## K2AuPCl6 in Fm-3m
DFT (PBEsol) results
volume of the conventional unit cell: 993.5 Å³
number of formula units Z: 4
volume per atom: 24.84 Å³

## MoRuN2 in Cmc21
DFT (PBE) results
volume of the conventional unit cell (Z = 8): 322.2 Å³
volume per atom: 10.07 Å³

## Sc3TiRh4AsTe3 in P-42m
DFT (r2SCAN) results
volume of the conventional unit cell (12 atoms): 235.6 Å³
volume per atom: 19.63 Å³

## AuSn2P in R3m
DFT (r2SCAN) results
volume of the conventional unit cell (hexagonal axes): 269.3 Å³
number of atoms in the cell: 12
volume per atom: 22.44 Å³

## Cs2PuF6 in P-3m1
DFT (r2SCAN) results
volume of the conventional unit cell: 186.4 Å³
number of atoms in the cell: 9

## MnSn3Br8 in R-3m
r2SCAN+U+rVV10 results
volume of the conventional unit cell (hexagonal axes): 1167 Å³
number of formula units Z: 3

## TeSe in P1
optB86b-vdW results
volume of the conventional unit cell (6 atoms): 173.3 Å³
volume per atom: 28.88 Å³

## InSn2Bi in Fm-3m
r2SCAN+rVV10 results
volume of the conventional unit cell (Z = 4): 443.7 Å³

## WRe2 in Fmmm
DFT (r2SCAN) results
volume of the conventional unit cell: 182.4 Å³
number of formula units Z: 4
volume per atom: 15.20 Å³

## Nb17Se3S4 in P4mm
r2SCAN+rVV10 results
volume of the conventional unit cell (Z = 1): 430.6 Å³

## Dy2NpN4 in Pbam
DFT (r2SCAN) results
volume of the conventional unit cell (14 atoms): 195.0 Å³

## BaN2 in C2/c
DFT (PBEsol) results
volume of the conventional unit cell (Z = 4): 212.9 Å³
volume per atom: 17.74 Å³

## LiI·2H2O in P-1
r2SCAN+rVV10 results
volume of the conventional unit cell (Z = 2): 202.7 Å³

## Be4HgPo3Te2 in P1
DFT (r2SCAN) results
volume of the conventional unit cell (10 atoms): 263.4 Å³
volume per atom: 26.34 Å³

## Pd5Ag2S in I4mm
MS-B86bl results
volume of the conventional unit cell (Z = 2): 253.3 Å³

## NbMoS2Se2 in P-6m2
GFN1-xTB (tight binding) results
volume of the conventional unit cell (Z = 1): 105.6 Å³